Simulation summary

Within r2SCAN with HSE06 band edges, In on Ga's site in In3GaN4 (Cm) (in equilibrium with the phases into which the crystal would decompose) (remark: Its formation energy is below zero at every Fermi level, so either the crystal takes up this defect in bulk, or a competing phase that would limit it isn't listed) is found to have an energy of formation for net charge 0 with the electron chemical potential at the VBM of -0.41 eV. A H interstitial in Ag3NbS4 (#215) (at the defect's most favorable μ limit) was studied in r2SCAN+rVV10 with HSE06 band edges, where its energy of formation for net charge +1 with the electron chemical potential at the VBM equals 0.87 eV, its energy of formation for net charge 0 with the electron chemical potential at the VBM equals 2.14 eV and its energy of formation for net charge -1 with the electron chemical potential at the VBM equals 3.85 eV. A Te monovacancy in Te2Se (#186) (2a site (0, 0, 0), most favorable growth conditions for the defect) was studied in r2SCAN+rVV10 with HSE06 band edges (remark: From another starting structure this defect rearranged the whole cell, so a lower form exists, its energies are upper limits, and its levels may be wrong), where its energy of formation for net charge -2 with the electron chemical potential at the VBM equals 2.01 eV. Within r2SCAN with HSE06 band edges, Si on Al's site in Sr3Al2P4 (C2/c) (in the growth that favours it most) (remark: further charges may be stable) is found to have an energy of formation for net charge +1 with the electron chemical potential at the VBM of -0.50 eV and an energy of formation for net charge -1 with the electron chemical potential at the VBM of 3.22 eV. A Sr dopant on an Ag site in AgGa3As2Se2 (#115) (at the defect's most favorable μ limit) was studied in r2SCAN with HSE06 band edges, where its energy of formation for net charge +1 with the electron chemical potential at the VBM equals 0.93 eV, its energy of formation for net charge 0 with the electron chemical potential at the VBM equals 1.87 eV and its energy of formation for net charge -1 with the electron chemical potential at the VBM equals 3.37 eV. A Zn monovacancy in BaCaZnP2 (#36) (at the defect's most favorable μ limit) was studied in r2SCAN+rVV10 with HSE06 band edges (remark: further charges may be stable), where its energy of formation for net charge +4 with the electron chemical potential at the VBM equals 1.59 eV, its energy of formation for net charge +3 with the electron chemical potential at the VBM equals 1.82 eV, its energy of formation for net charge +2 with the electron chemical potential at the VBM equals 1.96 eV, its energy of formation for net charge +1 with the electron chemical potential at the VBM equals 2.50 eV and its energy of formation for net charge -2 with the electron chemical potential at the VBM equals 2.45 eV. Within r2SCAN with HSE06 band edges, a Si monovacancy in CdSiAsP (#9) (at the defect's most favorable μ limit) is found to have an energy of formation for net charge -3 with the electron chemical potential at the VBM of 6.21 eV and an energy of formation for net charge -4 with the electron chemical potential at the VBM of 7.67 eV. Within r2SCAN with HSE06 band edges, antisite N on the O sublattice in Ba2MgC6O6N6 (#148) (in equilibrium with the host's decomposition products) is found to have an energy of formation for net charge 0 with the electron chemical potential at the VBM of 1.67 eV and an energy of formation for net charge -1 with the electron chemical potential at the VBM of 4.48 eV. A Sr dopant on an Ag site in AgBiSCl2 (#63) (at the defect's most favorable μ limit) was studied in r2SCAN with HSE06 band edges, where its energy of formation for net charge +1 with the electron chemical potential at the VBM equals -0.02 eV, its energy of formation for net charge 0 with the electron chemical potential at the VBM equals 1.94 eV and its energy of formation for net charge -1 with the electron chemical potential at the VBM equals 4.14 eV. Within r2SCAN with HSE06 band edges, Mg on Al's site in ZnAlAsS (R3m) (in the growth that favours it most) is found to have an energy of formation for net charge 0 with the electron chemical potential at the VBM of 2.06 eV and an energy of formation for net charge -1 with the electron chemical potential at the VBM of 2.23 eV. Interstitial Si in SrSiN2 (P21/c) (in the growth that favours it most) was studied in r2SCAN with HSE06 band edges (remark: further charges may be stable), where its energy of formation for net charge +4 with the electron chemical potential at the VBM equals 0.22 eV, its energy of formation for net charge +2 with the electron chemical potential at the VBM equals 1.61 eV, its energy of formation for net charge +1 with the electron chemical potential at the VBM equals 3.55 eV and its energy of formation for net charge 0 with the electron chemical potential at the VBM equals 6.09 eV. Within r2SCAN with HSE06 band edges, a N dopant on an O site in MgCd2ZnO4 (#74) (Wyckoff 8i, x = 0.23, y = 0.25, z = 0.49, growth conditions giving the defect its lowest formation energy) is found to have an energy of formation for net charge -1 with the electron chemical potential at the VBM of 4.63 eV. A Cr dopant on a Ge site in AgGeSiP3 (#8) (at the defect's most favorable μ limit) was studied in r2SCAN with HSE06 band edges (remark: further charges may be stable), where its energy of formation for net charge -1 with the electron chemical potential at the VBM equals 1.03 eV, its energy of formation for net charge -2 with the electron chemical potential at the VBM equals 1.54 eV and its energy of formation for net charge -3 with the electron chemical potential at the VBM equals 2.51 eV. Within r2SCAN+rVV10 with HSE06 band edges, a Se monovacancy in In2GeSe (#122) (at the defect's most favorable μ limit) is found to have an energy of formation for net charge +2 with the electron chemical potential at the VBM of 1.08 eV, an energy of formation for net charge 0 with the electron chemical potential at the VBM of 1.52 eV, an energy of formation for net charge -1 with the electron chemical potential at the VBM of 2.59 eV and an energy of formation for net charge -2 with the electron chemical potential at the VBM of 3.09 eV. Within r2SCAN with HSE06 band edges, an Al dopant on a Sn site in Ag2MgSnS4 (#82) (at the defect's most favorable μ limit) is found to have an energy of formation for net charge +1 with the electron chemical potential at the VBM of 1.46 eV, an energy of formation for net charge 0 with the electron chemical potential at the VBM of 1.29 eV and an energy of formation for net charge -1 with the electron chemical potential at the VBM of 1.39 eV. Within r2SCAN+rVV10 with HSE06 band edges, N on Te's site in CdZn2Te3 (Cc) (site 4a at 0.11 0.42 0.37, in the growth that favours it most) is found to have an energy of formation for net charge 0 with the electron chemical potential at the VBM of 2.95 eV and an energy of formation for net charge -1 with the electron chemical potential at the VBM of 3.01 eV.